[DFT-r2SCAN] AgPtBa6 (space group P-31c): total magnetic moment = 0.5 μB per formula unit
[DFT-r2SCAN] ZnMgC (space group F-43m): total magnetic moment = 0.00 μB per formula unit